Computed values

* rock-salt AmTe: DFT-r2SCAN unit-cell volume (Z = 4) 271.7 Å³, volume per atom 33.96 Å³
* Mn5Fe (space group Amm2): DFT-PBEsol unit cell volume 122.6 Å³, number of atoms in the cell 12
* SrSeO3 (space group P2_1/m): rev-vdW-DF2 unit-cell volume 153.6 Å³, number of atoms in the cell 10
* Cu2Au7 (space group P-31m): DFT-r2SCAN volume of the unit cell 147.7 Å³, number of atoms in the cell 9
* Tl8Si3Te3S7 (space group P1): r2SCAN+rVV10 cell volume 624.1 Å³, number of formula units Z 1
* LaRhPdAu (space group Pmmm): vdW-DF3-opt1 cell volume V 74.16 Å³, number of formula units Z 1, volume per atom 18.54 Å³
* Mn3Ge (space group Fm-3m): DFT-r2SCAN unit cell volume 223.9 Å³, number of atoms in the cell 16
* CsLaZnTe3 (space group Cmcm): r2SCAN+rVV10 volume of the conventional unit cell 916.6 Å³, number of formula units Z 4, volume per atom 38.19 Å³
* In3GaN4 (space group Cm): CHGNet 0.3.0 (machine-learned potential) conventional cell volume 238.4 Å³, number of atoms in the cell 16
* HgZn3O4 (space group P-4m2): DFT-HSE06 conventional cell volume 105.1 Å³, number of formula units Z 1
* Sn2Te3 (space group P-3m1): r2SCAN+rVV10 unit cell volume (5 atoms) 159.5 Å³
* UTl3 (space group Pm-3m): MACE-MPA-0 (machine-learned potential) volume of the unit cell (4 atoms) 108.2 Å³, volume per atom 27.04 Å³